Formula; Symmetry; Functional; Remark; Result
MgCd2Ni2O5; Cm; HSE06; another spin order may be lower; net magnetic moment 2.0 μB per formula unit
LaCo4Cu; P-6m2; r2SCAN; -; magnetic moment per formula unit 5.8 μB
L10 CoPt; -; LDA+SOC; -; total magnetization per formula unit 2.10 μB
FeHg2O6W; C2/m, No. 12; r²SCAN+U; -; magnetic moment per formula unit 0.00 μB
LiSbS2; R-3; r2SCAN; -; total spin moment 0.00 μB per formula unit
CaGaSn; P63/mmc; r2SCAN; -; total spin moment 0.00 μB/formula unit
As2CaCdMg; P3m1, No. 156; r2SCAN; -; magnetic moment 0.00 μB per formula unit
Al2AsMo2O12; C2/c, No. 15; PBE0; the magnetic order is undecided; total magnetic moment 1.00 μB/formula unit
Cs2Co2O5; C2/m; r²SCAN+U; -; net magnetic moment 0.00 μB/formula unit
Br6Cs2LiLu; P-3m1, No. 164; PBEsol; -; total spin moment per formula unit 0.00 μB
ZnB4P4; R3m; r2SCAN; -; net magnetic moment 0.00 μB per formula unit
AuPdZnZr; F-43m, No. 216; PBE; -; magnetic moment 0.00 μB per formula unit
K2P2Sn; Ibam, No. 72; PBE; -; net moment per formula unit 0.00 μB
Fe3Ir8; C2/m, No. 12; r2SCAN; -; magnetic moment 3.18 μB/formula unit
K2Ni2O3; I213, No. 199; r²SCAN+U; -; magnetic moment per formula unit 0.00 μB
AlBSc3; Pm-3m, No. 221; r2SCAN; -; total spin moment 0.00 μB per formula unit
AgCdMnNi; P4mm, No. 99; LAK; another spin order may be lower; total magnetic moment 4.67 μB/formula unit
CrMo2Pd4Pt4W; Pmm2, No. 25; PBEsol; another spin order may be lower; total moment μ_tot 1.48 μB per formula unit
Ce2O2Se; P-3m1; PBEsol; other calculations of this phase find no net moment; net magnetic moment 2.00 μB per formula unit
CrO3V; R3, No. 146; PBE+rVV10L; another spin order may be lower; total magnetic moment 2.29 μB/formula unit
MgS3Zn2; Cmc21, No. 36; HSE06; -; total magnetic moment 0.00 μB/formula unit
I8Li6Mg; Fm-3m, No. 225; r2SCAN; -; total spin moment 0.00 μB per formula unit
half-Heusler NiSbTi; -; BLYP; -; total moment μ_tot 0.00 μB per formula unit
N2O6Ti; P1, No. 1; r²SCAN+U+rVV10; -; net moment per formula unit 0.00 μB
Br6Hg2Zn; C222, No. 21; r²SCAN+rVV10; -; total magnetic moment 0.00 μB per formula unit
CTiV2; Cmcm, No. 63; r2SCAN; -; total moment μ_tot 0.00 μB per formula unit
Ag5Al25Se2S38; C2; HSE06; -; net magnetic moment 0.00 μB/formula unit
Ac2CuRbSe3Te; R3m, No. 160; r2SCAN; -; magnetic moment 0.00 μB per formula unit
Ag2CuTaTe4; P-42m, No. 111; r2SCAN; -; total magnetic moment 0.00 μB per formula unit
Ba3Fe2O6Sr; C2, No. 5; PBEsol; another spin order may be lower; total magnetic moment 5.67 μB per formula unit
O3S3Ti2Y2; P-4m2, No. 115; LDA; doubtful; net moment per formula unit 0.00 μB
PtTaTe5; Cmcm, No. 63; r²SCAN+D4; -; total moment μ_tot 0.00 μB per formula unit